Calculated properties

## NiSi (P63/mmc)
PBE results
volume of the conventional unit cell: 51.44 Å³
number of atoms in the cell: 4